DFT results

compound & symmetry & method & result \\
\hline
C₁₄H₁₄N₈S₄ & P2₁/c & r2SCAN+rVV10 & distance to the next valence band 0.00 eV \\
Pt₃ThB & P4mm & r2SCAN & density 16.50 g/cm³; energy above competing phases -28 meV/atom; cohesive energy 6.83 eV/atom; states at Fermi level 0.51 per eV per atom \\
SnCoMn₂ & F4̄3m & HSE06 & lowest optical phonon at the zone centre (negative if imaginary) 136.9 cm⁻¹ \\
Ag₂HoGdO₄ & P3̄m1 & r2SCAN & nearest neighbours (Ag–O) 2.06 Å; nearest neighbours (Ho–O) 2.28 Å; nearest neighbours (Gd–O) 2.30 Å \\